DFT results

r2SCAN meta-GGA gives Co9Ta2V (space group P4/mmm, tetragonal) a magnetization M of 0.46 μB per atom.